First-principles data

rev-vdW-DF2 predicts that cubic indium nitride has a volume of the unit cell (Z = 4) of 129.5 Å³.

MACE-MPA-0 (machine-learned potential) predicts that AgSrO2 (#65) has a unit cell volume (16 atoms) of 255.7 Å³.

SevenNet-l3i5 (machine-learned potential) predicts that TlLiBr2 (#63) has a unit cell volume of 497.6 Å³ and a number of formula units Z of 4.

r2SCAN meta-GGA gives HgAgF2 (#139) a cell volume V (Z = 4) of 258.2 Å³.

r2SCAN meta-GGA gives Zn2Pt3 (R-3m) a conventional cell volume (hexagonal axes, 15 atoms) of 222.0 Å³ and a volume per atom of 14.80 Å³.

MS2 gives antifluorite K2Se (Fm-3m) a conventional cell volume (12 atoms) of 449.5 Å³.

r2SCAN meta-GGA gives MgBO2F (#29) a volume of the conventional unit cell of 199.2 Å³ and a number of atoms in the cell of 20.

r2SCAN meta-GGA predicts that AlB4Sb3As2 (#160) has a volume of the unit cell (hexagonal axes, Z = 3) of 546.0 Å³.

HSE06 hybrid DFT gives Ta2Zn2NF11 (#67) a unit cell volume of 2010 Å³ and a number of formula units Z of 8.

DFT-LDA predicts that SrGaSn (P63mc) has a cell volume (6 atoms) of 160.6 Å³.

r2SCAN+U gives TaZrCr2O8 (#65) a cell volume V (Z = 2) of 264.7 Å³.

r2SCAN meta-GGA predicts that ZnCu2Se2S (#36) has a unit-cell volume (24 atoms) of 480.0 Å³ and a volume per atom of 20.00 Å³.

r2SCAN meta-GGA predicts that Al2Rh3Ni3 (#47) has a unit cell volume (Z = 1) of 99.27 Å³ and a volume per atom of 12.41 Å³.

r2SCAN+U+rVV10 gives VTl3Br6 (#14) a cell volume of 635.0 Å³ and a number of atoms in the cell of 20.

PET-MAD-S 1.6 (machine-learned potential) predicts that ZnZr2Cd2 (#139) has a unit cell volume of 200.2 Å³, a number of atoms in the cell of 10 and a volume per atom of 20.02 Å³.

SevenNet-0 (machine-learned potential) gives RuCrV2N4 (#156) a unit-cell volume (8 atoms) of 71.73 Å³ and a volume per atom of 8.966 Å³.